Computed values

Formula & Symmetry & Case & Method & Result & experiment \\
\hline
CaLaPdH$_{5}$ & I4mm & element: H & a learned potential, harmonic, on a structure that the potential relaxed and DFT didn't & upper edge divided by lower edge of the lowest-frequency gap in the phonon spectrum computed with a machine-learning force field (1 without a gap) 1.04; vibrational zero-point energy calculated with a machine learning force field 110.0 meV atom⁻¹; vibrational entropy at 298 K from a machine-learning potential 131.2 J/(mol K); hydrogen phonon band centre from a machine-learned interatomic potential 867 cm-1; single-axis rms vibrational amplitude of hydrogen at 298 K with a machine learning interatomic potential 0.157 angstrom & - \\
Ti$_{2}$Ta$_{3}$Si$_{3}$ & P6$_{3}$/mcm & - & PET-OMat, harmonic, on a structure that the potential relaxed and DFT didn't & upper edge divided by lower edge of the lowest-frequency gap in the phonon spectrum computed with a machine-learning force field (1 without a gap) 1.25; vibrational zero-point energy calculated with a machine learning force field 44.8 meV atom⁻¹; vibrational entropy at 298 K from a machine-learning potential 216.0 J/(mol K) & - \\
CsNb$_{2}$O$_{5}$H & I4$_{1}$md & - & a learned potential, harmonic, on a structure that the potential relaxed and DFT didn't & upper edge divided by lower edge of the lowest-frequency gap in the phonon spectrum computed with a machine-learning force field (1 without a gap) 1.11; vibrational zero-point energy calculated with a machine learning force field 77.2 meV atom⁻¹; vibrational entropy at 298 K from a machine-learning potential 202.5 J/(mol K) & - \\
Pb$_{7}$GeS$_{8}$ & P2$_{1}$3 & - & a learned potential, harmonic, on a structure that the potential relaxed and DFT didn't & upper edge divided by lower edge of the lowest-frequency gap in the phonon spectrum computed with a machine-learning force field (1 without a gap) 1.2; vibrational zero-point energy calculated with a machine learning force field 25.4 meV atom⁻¹; vibrational entropy at 298 K from a machine-learning potential 670 J/(mol K) & - \\
BiCl3 & P-3 & - & a learned potential, harmonic, on a structure that the potential relaxed and DFT didn't & upper edge divided by lower edge of the lowest-frequency gap in the phonon spectrum computed with a machine-learning force field (1 without a gap) 1.24; vibrational zero-point energy calculated with a machine learning force field 27.4 meV atom⁻¹; vibrational entropy at 298 K from a machine-learning potential 158.8 J/(mol K) & BiCl3 (phase not stated): standard entropy 177 J/(mol K) (298.15 K) \\
Mg$_{2}$ZrBr$_{6}$ & P3m1 & - & a learned potential, harmonic, on a structure that the potential relaxed and DFT didn't & upper edge divided by lower edge of the lowest-frequency gap in the phonon spectrum computed with a machine-learning force field (1 without a gap) 1.15; vibrational zero-point energy calculated with a machine learning force field 29.4 meV atom⁻¹; vibrational entropy at 298 K from a machine-learning potential 320.4 J/(mol K) & - \\
LiCu2VO4 & Pmn21 & - & a learned potential, harmonic, on a structure that the potential relaxed and DFT didn't & upper edge divided by lower edge of the lowest-frequency gap in the phonon spectrum computed with a machine-learning force field (1 without a gap) 1.24; vibrational zero-point energy calculated with a machine learning force field 61.9 meV atom⁻¹; vibrational entropy at 298 K from a machine-learning potential 196.0 J/(mol K) & - \\
Ba$_{5}$O$_{4}$(O$_{2}$) & Cm & - & a learned potential, harmonic, on a structure that the potential relaxed and DFT didn't & upper edge divided by lower edge of the lowest-frequency gap in the phonon spectrum computed with a machine-learning force field (1 without a gap) 2.16; vibrational zero-point energy calculated with a machine learning force field 37.4 meV atom⁻¹; vibrational entropy at 298 K from a machine-learning potential 362 J/(mol K) & - \\